Calculated properties

When the Ag-Co-Ni compound AgCo4Ni3 (space group P3m1, no. 156) is calculated with BEEF-vdW, the magnetic moment per atom is 1.06 μ_B/atom.